Calculated properties

Formula & Space group & System & Theory & Remark & Result & measured \\
\hline
Mn3GeO6 & R3 & - & r2SCAN meta-GGA & the magnetic order is undecided & largest atomic moment 4.03 μB; magnetisation 0.00 T; lead of parallel spins over the best other order -68 meV per magnetic atom & - \\
IGZO (InGaZnO4) & P2/m & F_i-Hf_In, modeled as an ordered alloy & HSE06 hybrid DFT & Hf_In–F_i can rearrange into a lower defect; F_i can rearrange into a lower defect & binding energy (positive if they attract) (Hf_In(+1) + F_i(-1) → Hf_In–F_i(0)) 0.34 eV & - \\
Ni15Hf & P4/mmm & - & r2SCAN meta-GGA & - & magnetisation 0.61 T; spin polarisation at Fermi level -68 % & - \\
CdGeN2 & Pna21 & (110) surface & r2SCAN+rVV10 & may be polar & surface energy 1.9 J/m² & - \\
silver bismuth tungstate (AgBiW2O8) & C2/m & - & r2SCAN meta-GGA & - & field gradient Vzz (Ag) -10.7 ×10²¹ V/m²; field gradient's asymmetry (Ag) 0.17; field gradient Vzz (Bi) 6.54 ×10²¹ V/m²; field gradient's asymmetry (Bi) 0.98; quadrupole coupling size (Bi) 66.7 MHz; highest NQR line (Bi) 10.2 MHz & - \\
LiCl & P63mc & - & HSE06 hybrid DFT & - & computed smallest direct gap 7.347 eV & LiCl (Fm-3m): band gap 9.5 eV (approximate, exciton absorption not clearly separated, optical absorption) \\
WAl5 & P6322 & - & r2SCAN meta-GGA & - & absorption of a small sphere in water (400 to 700 nm) 7.1 μm²/μm³; absorption of a small sphere in water (700 to 1350 nm) 2.9 μm²/μm³ & - \\
Rh4RuMn & P4/mmm & - & r2SCAN meta-GGA & - & mean Bader charge (Mn) 0.74 e; mean Bader charge (Ru) 0.18 e; mean Bader charge (Rh) -0.23 e & - \\